{"formula": "W90Si10 glass (at.%)", "xc": "r2SCAN meta-GGA", "remark": "a learned potential made the glass; some cells are partly ordered", "300 K resistivity by the Kubo-Greenwood (KG) method [μΩ-cm]": 157}
{"formula": "BPS4", "sg": "I222", "measured": "density 1.98 g/cm³ (α, orthorhombic, experimental, not X-ray)", "xc": "r²SCAN+rVV10", "energy above the convex hull [meV atom⁻¹]": 12, "energy of cohesion [eV/atom]": 4.05, "crystallographic density Dx [g/cm^3]": 2.17}
{"formula": "NaCa4GaAs2Te3", "sg": "P21/c", "case": "(102) surface", "xc": "r²SCAN+rVV10", "surface energy γ [J/m²]": 0.5}
{"formula": "Li2ZnIn2Se4S", "sg": "Cm", "xc": "r2SCAN meta-GGA", "wavenumber of the lowest-lying optical phonon at the Brillouin zone centre (negative if imaginary) [cm^-1]": 37.51, "mean electronic dielectric constant ε∞": 5.529, "mean long-wavelength refractive index": 2.351}